According to r2SCAN meta-GGA, pyrochlore Gd2Ir2O7 has a formation energy relative to the convex hull of 0.0 meV per atom, an energy of cohesion of 6.07 eV atom⁻¹, a total DOS at the Fermi energy of 0.26 per eV per atom, a γ_band of 6.7 mJ/(mol K²), a ρ of 10.01 g cm⁻³ and an E_form (SOC) of -2.261 eV atom⁻¹.